Y₅Au₂Si₂(100) [#64] / r2SCAN / WF: 4.0 eV
Pd5InAs [P4/mmm], (100) surface, ending in Pd3As over Pd2In / r2SCAN / WF: 4.9 eV
GdSi [Pnma], (210) surface, ending in Si over Gd / r2SCAN / WF: 3.6 eV
Cu₂PSe₃(010) [#44] / r2SCAN / WF: 4.8 eV